## GeTi<sub>2</sub>SnO<sub>6</sub> (Fm-3m)
SevenNet-l3i5 (machine-learned potential) results
conventional cell volume: 479.7 Å³
number of formula units Z: 4

## K<sub>2</sub>HF (R-3m)
SevenNet-0 (machine-learned potential) results
conventional cell volume (hexagonal axes, Z = 3): 254.1 Å³

## Sn<sub>3</sub>PbSSe<sub>2</sub>Te (Pmmm)
LAK results
conventional cell volume: 243.4 Å³
number of atoms in the cell: 8

## Zr<sub>2</sub>SiO<sub>6</sub> (P4<sub>2</sub>/mnm)
DFT (r2SCAN) results
conventional cell volume (Z = 2): 198.0 Å³

## B1 indium nitride
DFT (r2SCAN) results
conventional cell volume: 100.8 Å³
number of formula units Z: 4
volume per atom: 12.60 Å³

## Cs<sub>2</sub>TlFeF<sub>6</sub> (Fm-3m)
DFT (PBEsol) results
conventional cell volume (Z = 4): 764.7 Å³

## AgCoHfF<sub>7</sub> (Cmcm)
PBE+U results
conventional cell volume: 560.4 Å³
number of formula units Z: 4

## GeSiB<sub>5</sub> (Cm)
DFT (r2SCAN) results
conventional cell volume (28 atoms): 301.6 Å³
volume per atom: 10.77 Å³

## Mg2HfTiN4 (P2/m)
DFT (r2SCAN) results
conventional cell volume: 84.08 Å³
number of formula units Z: 1

## HfF<sub>2</sub> (I4/mmm)
DFT (r2SCAN) results
conventional cell volume (Z = 2): 72.72 Å³

## BeGeAsP (Cc)
r2SCAN+rVV10 results
conventional cell volume: 294.9 Å³
number of formula units Z: 4
volume per atom: 18.43 Å³

## ZrFe<sub>3</sub>Co<sub>2</sub> (Imm2)
DFT (r2SCAN) results
conventional cell volume (12 atoms): 158.8 Å³

## Pb<sub>3</sub>TiO<sub>4</sub> (P4/ncc)
r2SCAN+U+rVV10 results
conventional cell volume (Z = 4): 609.9 Å³
volume per atom: 19.06 Å³

## NiPd (R-3m)
PET-OMat-S (machine-learned potential) results
conventional cell volume (hexagonal axes): 79.52 Å³
number of formula units Z: 3

## Ti2ZnN (Cmcm)
DFT (r2SCAN) results
conventional cell volume (Z = 4): 201.4 Å³
volume per atom: 12.59 Å³

## HfNi<sub>3</sub> (Pm-3m)
DFT (r2SCAN) results
conventional cell volume (Z = 1): 50.45 Å³
volume per atom: 12.61 Å³

## Ca2MnO4 (I41/acd)
r2SCAN+U results
conventional cell volume: 645.1 Å³
number of atoms in the cell: 56
volume per atom: 11.52 Å³

## GaSeS (Pmna)
PET-MAD-S 1.6 (machine-learned potential) results
conventional cell volume (Z = 4): 289.7 Å³

## Ruddlesden–Popper Ba<sub>3</sub>Sn<sub>2</sub>O<sub>7</sub>
DFT (r2SCAN) results
conventional cell volume: 371.5 Å³
number of formula units Z: 2

## Cu<sub>5</sub>Al<sub>4</sub>Si (C2/m)
DFT (r2SCAN) results
conventional cell volume: 281.2 Å³
number of atoms in the cell: 20

## TiSiGe (P2/c)
SevenNet-0 (machine-learned potential) results
conventional cell volume: 182.1 Å³
number of formula units Z: 4

## barium sulfite (BaSO<sub>3</sub>) (P2<sub>1</sub>/m)
DFT (r2SCAN) results
conventional cell volume: 163.0 Å³
number of formula units Z: 2

## Sc<sub>3</sub>Mg<sub>2</sub>ZrSi<sub>4</sub> (Amm2)
DFT (r2SCAN) results
conventional cell volume (Z = 2): 369.6 Å³
volume per atom: 18.48 Å³

## Ga<sub>2</sub>MoO<sub>6</sub> (P4<sub>2</sub>/mnm)
r2SCAN+rVV10 results
conventional cell volume: 184.3 Å³
number of atoms in the cell: 18